Computed values

* cubic perovskite rubidium lead bromide: r²SCAN unit cell volume 207.5 Å³, number of atoms in the cell 5, volume per atom 41.49 Å³
* NiZrTe in F-43m: GGA-PBEsol unit cell volume 228.7 Å³, number of atoms in the cell 12, volume per atom 19.06 Å³